{"formula": "Bi2ICl", "sg": "C2/m", "case": "gap: HSE06, wavelength: 589, thickness: 500", "xc": "r2SCAN+rVV10 with independent particles and HSE06's gap", "ε∞ (IPA)": 8.96}
{"formula": "AsF6Li", "sg": "R-3", "xc": "PBEsol", "shear modulus (VRH average) [GPa]": 17.63, "E_Hill [GPa]": 40.07, "C11 [GPa]": 35.02, "C12 [GPa]": -1.36, "C13 [GPa]": 14.05}
{"formula": "KF·2H2O", "sg": "Pmc21", "experiment": "formation enthalpy = -278.11 kcal/mol for KF(H2O)2 (298 K)", "xc": "r2SCAN+rVV10", "formation energy from the elements [eV atom⁻¹]": -1.55}
{"formula": "CuAg5Al2", "sg": "P4/mmm", "xc": "r2SCAN+rVV10", "current spin polarization (I_maj − I_min)/(I_maj + I_min) [%]": 0.0, "square root of the Fermi-surface average of v_F² [10⁵ m/s]": 11.12, "ωp,min over all directions [eV]": 6.92, "resistivity × mean free path (ρλ) [10⁻¹⁶ Ω m²]": 11.9, "product of bulk resistivity and mean free path along the most favourable axis [10⁻¹⁶ Ω m²]": 11.4, "highest ρλ among the transport axes [10⁻¹⁶ Ω m²]": 13.0}
{"formula": "Ag2Ba3C6S4", "sg": "R-3m", "xc": "HSE06", "calculated minimum vertical gap between the valence and conduction bands [eV]": 0.11}
{"formula": "rock-salt TiN", "sg": "Fm-3m", "case": "-3.6% uniaxial strain along [110], other dimensions held", "xc": "MEAM (force field)", "ΔE vs. the undeformed cell [meV atom⁻¹]": 24.98, "uniaxial stress (+ tensile, − compressive) [GPa]": -24.43}
{"formula": "K2PdTe2", "sg": "Immm", "xc": "derived from perturbation theory for the dielectric response (r2SCAN)", "maximum refractive index n over all polarization directions": 3.31, "mean Born effective charge Z* of palladium [e]": 0.35}
{"formula": "CClGd", "sg": "C2/m", "xc": "r2SCAN+rVV10", "average volume per atom [Å^3/atom]": 20.3}